| crystal | space group | case | theory | remark | result |
|---|---|---|---|---|---|
| Na<sub>5</sub>Y<sub>4</sub>Si<sub>4</sub>O<sub>16</sub>F | I-4, no. 82 | at 300 K | r²SCAN | - | κ<sub>lat</sub> 1.7 W/m-K; lattice thermal conductivity κ<sub>pure</sub> of isotopically pure material 1.7 W/m-K; κ<sub>lat</sub> (grain size 100 nm) 1.6 W/m-K; lattice contribution to the thermal diffusivity 0.67 mm²/s; constant-volume heat capacity 2.55 MJ/(m³ K) |
| γ-germanium selenide | P6<sub>3</sub>mc, no. 186 | at 600 K | r²SCAN+rVV10 | - | a-axis phonon thermal conductivity κ<sub>ph</sub> 3.6 W/m-K; κ<sub>L</sub>,b 3.6 W/m-K; κ<sub>ph</sub> ∥ c 0.42 W/m-K |
| Ag<sub>2</sub>InBS<sub>4</sub> | I-4, no. 82 | at 300 K | r²SCAN | - | κ<sub>lat</sub> 0.64 W/m-K; lattice thermal conductivity κ<sub>pure</sub> of isotopically pure material 0.65 W/m-K; κ<sub>lat</sub> (grain size 100 nm) 0.59 W/m-K; lattice contribution to the thermal diffusivity 0.36 mm²/s; constant-volume heat capacity 1.78 MJ/(m³ K); specific-heat-weighted anharmonic phonon linewidth in percent of frequency 4.1 |
| CaLaAgTe<sub>2</sub>Se | Cmcm, no. 63 | at 300 K | r²SCAN+rVV10 | - | a-axis phonon thermal conductivity κ<sub>ph</sub> 1.3 W/m-K; κ<sub>L</sub>,b 0.70 W/m-K; κ<sub>ph</sub> ∥ c 0.72 W/m-K |
| half-Heusler HoPdBi | - | at 600 K | r²SCAN | - | κ<sub>lat</sub> 3.4 W/m-K; lattice thermal conductivity κ<sub>pure</sub> of isotopically pure material 3.4 W/m-K; κ<sub>lat</sub> (grain size 100 nm) 2.4 W/m-K; lattice contribution to the thermal diffusivity 2.0 mm²/s; constant-volume heat capacity 1.68 MJ/(m³ K); specific-heat-weighted anharmonic phonon linewidth in percent of frequency 1.9 |
| CdGa4As4S | R3m | at 300 K | r²SCAN | - | a-axis phonon thermal conductivity κ<sub>ph</sub> 19 W/m-K; κ<sub>L</sub>,b 19 W/m-K; κ<sub>ph</sub> ∥ c 9.5 W/m-K |
| Dy3CuGeS7 | P63 | at 300 K | r²SCAN | - | κ<sub>lat</sub> 2.0 W/m-K; lattice thermal conductivity κ<sub>pure</sub> of isotopically pure material 2.0 W/m-K; κ<sub>lat</sub> (grain size 100 nm) 1.4 W/m-K; lattice contribution to the thermal diffusivity 1.1 mm²/s; constant-volume heat capacity 1.85 MJ/(m³ K); specific-heat-weighted anharmonic phonon linewidth in percent of frequency 1.9 |
| CaCN<sub>2</sub> (calcium cyanamide) | R-3m, no. 166 | at 600 K | r²SCAN | - | κ<sub>lat</sub> 5.6 W/m-K; lattice thermal conductivity κ<sub>pure</sub> of isotopically pure material 5.6 W/m-K; κ<sub>lat</sub> (grain size 100 nm) 4.9 W/m-K; lattice contribution to the thermal diffusivity 2.3 mm²/s; constant-volume heat capacity 2.39 MJ/(m³ K); specific-heat-weighted anharmonic phonon linewidth in percent of frequency 4.6 |
| MgS | R3m | at 300 K | r²SCAN | - | a-axis phonon thermal conductivity κ<sub>ph</sub> 34 W/m-K; κ<sub>L</sub>,b 34 W/m-K; κ<sub>ph</sub> ∥ c 29 W/m-K |
| SiB<sub>3</sub> (silicon triboride) | Imma, no. 74 | at 600 K | r²SCAN | - | a-axis phonon thermal conductivity κ<sub>ph</sub> 18 W/m-K; κ<sub>L</sub>,b 16 W/m-K; κ<sub>ph</sub> ∥ c 22 W/m-K |
| Ba<sub>3</sub>Cu<sub>2</sub>O<sub>5</sub> | Immm, no. 71 | at 300 K | r²SCAN | - | κ<sub>lat</sub> 4.6 W/m-K; lattice thermal conductivity κ<sub>pure</sub> of isotopically pure material 4.6 W/m-K; κ<sub>lat</sub> (grain size 100 nm) 3.0 W/m-K; lattice contribution to the thermal diffusivity 2.0 mm²/s; constant-volume heat capacity 2.26 MJ/(m³ K); specific-heat-weighted anharmonic phonon linewidth in percent of frequency 3.6 |
| Mo<sub>2</sub>Se<sub>3</sub>S | P3m1, no. 156 | at 300 K | r²SCAN+rVV10 | - | a-axis phonon thermal conductivity κ<sub>ph</sub> 58 W/m-K; κ<sub>L</sub>,b 58 W/m-K; κ<sub>ph</sub> ∥ c 1.6 W/m-K |
| NdZnPO | R-3m | at 600 K | r²SCAN | - | a-axis phonon thermal conductivity κ<sub>ph</sub> 5.2 W/m-K; κ<sub>L</sub>,b 5.2 W/m-K; κ<sub>ph</sub> ∥ c 2.9 W/m-K |
| Ba<sub>3</sub>Hf<sub>2</sub>VO<sub>9</sub> | C2/m, no. 12 | at 600 K | r²SCAN+U | - | κ<sub>lat</sub> 2.9 W/m-K; lattice thermal conductivity κ<sub>pure</sub> of isotopically pure material 2.9 W/m-K; κ<sub>lat</sub> (grain size 100 nm) 2.5 W/m-K; lattice contribution to the thermal diffusivity 1.0 mm²/s; constant-volume heat capacity 2.84 MJ/(m³ K); specific-heat-weighted anharmonic phonon linewidth in percent of frequency 4.9 |
| BaNbO<sub>2</sub>N | P4mm, no. 99 | at 300 K | r²SCAN | - | a-axis phonon thermal conductivity κ<sub>ph</sub> 11 W/m-K; κ<sub>L</sub>,b 11 W/m-K; κ<sub>ph</sub> ∥ c 7.5 W/m-K |
| InAsSe | Pnma | at 300 K | r²SCAN+rVV10 | - | a-axis phonon thermal conductivity κ<sub>ph</sub> 4.2 W/m-K; κ<sub>L</sub>,b 11 W/m-K; κ<sub>ph</sub> ∥ c 0.95 W/m-K |
| Si(SO<sub>4</sub>)<sub>2</sub> | C2/m, no. 12 | at 300 K | r²SCAN+rVV10 | - | a-axis phonon thermal conductivity κ<sub>ph</sub> 1.4 W/m-K; κ<sub>L</sub>,b 0.75 W/m-K; κ<sub>ph</sub> ∥ c 18 W/m-K |
| SrS<sub>2</sub> (strontium disulfide) | I4/mcm, no. 140 | at 600 K | r²SCAN | - | a-axis phonon thermal conductivity κ<sub>ph</sub> 2.4 W/m-K; κ<sub>L</sub>,b 2.4 W/m-K; κ<sub>ph</sub> ∥ c 2.0 W/m-K |
| Ba3CoRu2O9 | Cmcm | at 300 K | r²SCAN+U | - | a-axis phonon thermal conductivity κ<sub>ph</sub> 3.3 W/m-K; κ<sub>L</sub>,b 3.5 W/m-K; κ<sub>ph</sub> ∥ c 3.4 W/m-K |
| CaF2-type cobalt disilicide | - | at 600 K | r²SCAN | metallic, and in good metals electrons carry most of the heat; by r2SCAN, their part is 81 W/(m K) at 300 K; the lattice part leaves out scattering by electrons, so may be too high | κ<sub>lat</sub> 11 W/m-K; lattice thermal conductivity κ<sub>pure</sub> of isotopically pure material 11 W/m-K; κ<sub>lat</sub> (grain size 100 nm) 8.9 W/m-K; lattice contribution to the thermal diffusivity 3.5 mm²/s; constant-volume heat capacity 3.17 MJ/(m³ K); specific-heat-weighted anharmonic phonon linewidth in percent of frequency 1.8 |
| AgP<sub>3</sub>O<sub>9</sub> | C222<sub>1</sub>, no. 20 | at 300 K | r²SCAN | - | a-axis phonon thermal conductivity κ<sub>ph</sub> 1.6 W/m-K; κ<sub>L</sub>,b 1.9 W/m-K; κ<sub>ph</sub> ∥ c 1.6 W/m-K |
| Mg2RhIrO6 | R3 | at 600 K | r²SCAN | - | a-axis phonon thermal conductivity κ<sub>ph</sub> 4.8 W/m-K; κ<sub>L</sub>,b 4.8 W/m-K; κ<sub>ph</sub> ∥ c 5.7 W/m-K |
| Cu<sub>2</sub>C<sub>3</sub>S<sub>3</sub> | P-1, no. 2 | at 300 K | r²SCAN | metallic, and in good metals electrons carry most of the heat; the lattice part leaves out scattering by electrons, so may be too high | κ<sub>lat</sub> 1.3 W/m-K; lattice thermal conductivity κ<sub>pure</sub> of isotopically pure material 1.3 W/m-K; κ<sub>lat</sub> (grain size 100 nm) 1.2 W/m-K; lattice contribution to the thermal diffusivity 0.68 mm²/s; constant-volume heat capacity 1.96 MJ/(m³ K); specific-heat-weighted anharmonic phonon linewidth in percent of frequency 6.8 |
| SnHgCu2Te2S2 | C2, #5 | at 300 K | r²SCAN+rVV10 | - | κ<sub>lat</sub> 1.6 W/m-K; lattice thermal conductivity κ<sub>pure</sub> of isotopically pure material 1.6 W/m-K; κ<sub>lat</sub> (grain size 100 nm) 0.97 W/m-K; lattice contribution to the thermal diffusivity 1.0 mm²/s; constant-volume heat capacity 1.57 MJ/(m³ K); specific-heat-weighted anharmonic phonon linewidth in percent of frequency 2.7 |
| AgGaSnS4 | I-4 | at 300 K | r²SCAN+rVV10 | - | a-axis phonon thermal conductivity κ<sub>ph</sub> 2.6 W/m-K; κ<sub>L</sub>,b 2.6 W/m-K; κ<sub>ph</sub> ∥ c 2.6 W/m-K |
| Li2ZnGeS4 | No. 7 | at 300 K | r²SCAN | - | a-axis phonon thermal conductivity κ<sub>ph</sub> 9.0 W/m-K; κ<sub>L</sub>,b 7.5 W/m-K; κ<sub>ph</sub> ∥ c 7.8 W/m-K |
| LuBi2O4Br | P4/mmm | at 600 K | r²SCAN | - | κ<sub>lat</sub> 2.9 W/m-K; lattice thermal conductivity κ<sub>pure</sub> of isotopically pure material 2.9 W/m-K; κ<sub>lat</sub> (grain size 100 nm) 2.5 W/m-K; lattice contribution to the thermal diffusivity 1.3 mm²/s; constant-volume heat capacity 2.32 MJ/(m³ K); specific-heat-weighted anharmonic phonon linewidth in percent of frequency 6.9 |
| tetragonal Nd<sub>2</sub>MoO<sub>6</sub> | I4<sub>1</sub>/acd, no. 142 | at 300 K | r²SCAN | - | a-axis phonon thermal conductivity κ<sub>ph</sub> 3.5 W/m-K; κ<sub>L</sub>,b 3.5 W/m-K; κ<sub>ph</sub> ∥ c 2.5 W/m-K |
| LuV2O6 | P-1 | at 300 K | r²SCAN+U | - | a-axis phonon thermal conductivity κ<sub>ph</sub> 4.0 W/m-K; κ<sub>L</sub>,b 4.1 W/m-K; κ<sub>ph</sub> ∥ c 5.5 W/m-K |
| SrPbGeO<sub>4</sub> | P2<sub>1</sub>2<sub>1</sub>2<sub>1</sub>, no. 19 | at 600 K | r²SCAN | - | κ<sub>lat</sub> 0.97 W/m-K; lattice thermal conductivity κ<sub>pure</sub> of isotopically pure material 0.97 W/m-K; κ<sub>lat</sub> (grain size 100 nm) 0.87 W/m-K; lattice contribution to the thermal diffusivity 0.39 mm²/s; constant-volume heat capacity 2.48 MJ/(m³ K); specific-heat-weighted anharmonic phonon linewidth in percent of frequency 7.4 |
| YSc<sub>3</sub>O<sub>6</sub> | Ia-3, no. 206 | at 600 K | r²SCAN | - | κ<sub>lat</sub> 4.4 W/m-K; lattice thermal conductivity κ<sub>pure</sub> of isotopically pure material 4.4 W/m-K; κ<sub>lat</sub> (grain size 100 nm) 3.3 W/m-K; lattice contribution to the thermal diffusivity 1.4 mm²/s; constant-volume heat capacity 3.06 MJ/(m³ K); specific-heat-weighted anharmonic phonon linewidth in percent of frequency 3.7 |
| tetragonal Ba<sub>2</sub>YCu<sub>3</sub>O<sub>6</sub> | P4/mmm, no. 123 | at 600 K | r²SCAN | - | a-axis phonon thermal conductivity κ<sub>ph</sub> 2.6 W/m-K; κ<sub>L</sub>,b 2.6 W/m-K; κ<sub>ph</sub> ∥ c 0.97 W/m-K |